Calculated properties

crystal; symmetry; theory; result
Ga3BN2P2; #115; r²SCAN; "unit-cell volume (Z = 1) 107.3 Å³; volume per atom 13.42 Å³"
FeIrPt6; #139; SevenNet-0 (machine-learned potential); volume of the conventional unit cell (16 atoms) 237.6 Å³
Mg5Au2Zn5; #6; PBE; "cell volume 220.0 Å³; number of formula units Z 1"
Li8GeO6; #185; PET-OMat-S (machine-learned potential); "unit cell volume (Z = 2) 286.6 Å³; volume per atom 9.552 Å³"